First-principles data

| Crystal | Space group | Functional | N_3d(EF) of V in states/(eV·V atom) | N_3p(EF) of Al in states/(eV·Al atom) |
|---|---|---|---|---|
| V4Al41 | F-43m | r2SCAN | 1.03 | 0.21 |